Computed values

Q: What does r2SCAN+rVV10 with HSE06 band edges give for a hexagonal GaN (11-20)/orthorhombic InVO4 (011) stack?
A: The valence band offset ΔEv (positive if lower in the substrate) is 1.78 eV and the conduction band offset ΔEc (positive if lower in the substrate) is 0.327 eV.

Task: estimate the r2SCAN+rVV10 with HSE06 band edges result for a rhombohedral KSmS2 (0001)/cubic GaAs (111)B stack, fit 2 (remark: 4f levels left out).
Answer: valence band offset ΔEv (positive if lower in the substrate) -1.32 eV and conduction band offset ΔEc (positive if lower in the substrate) 0.462 eV

Q: What does r2SCAN+rVV10 with HSE06 band edges give for Pnma SrCaSi(100) on F-43m BP(110)?
A: The valence band offset ΔEv (positive if lower in the substrate) is 1.14 eV and the conduction band offset ΔEc (positive if lower in the substrate) is 0.04 eV.

Task: estimate the r2SCAN+rVV10 with HSE06 band edges result for a cubic BAs (110)/trigonal BaMg2Sb2 (0001) stack.
Answer: valence band offset ΔEv (positive if lower in the substrate) 0.23 eV and conduction band offset ΔEc (positive if lower in the substrate) 0.82 eV

Task: estimate the r2SCAN+rVV10 with HSE06 band edges result for a wurtz-stannite Cu2ZnSiS4 (110)/rhombohedral Bi2Te3 (0001) stack.
Answer: valence band offset ΔEv (positive if lower in the substrate) 0.0824 eV and conduction band offset ΔEc (positive if lower in the substrate) 2.52 eV

Task: estimate the r2SCAN+rVV10 with HSE06 band edges result for a trigonal Te (10-10)/orthorhombic MgB7 (011) stack.
Answer: valence band offset ΔEv (positive if lower in the substrate) 0.72 eV and conduction band offset ΔEc (positive if lower in the substrate) -1.02 eV

Task: estimate the r2SCAN+rVV10 with HSE06 band edges result for an enargite Cu3AsS4 (110)/spinel Mg2GeO4 (111) stack.
Answer: valence band offset ΔEv (positive if lower in the substrate) 3.04 eV and conduction band offset ΔEc (positive if lower in the substrate) -1.24 eV

Q: What does r2SCAN+rVV10 with HSE06 band edges give for an orthorhombic perovskite NaMgF3 (101)/orthorhombic La3TaO7 (100) stack?
A: The valence band offset ΔEv (positive if lower in the substrate) is -3.27 eV and the conduction band offset ΔEc (positive if lower in the substrate) is 1.41 eV.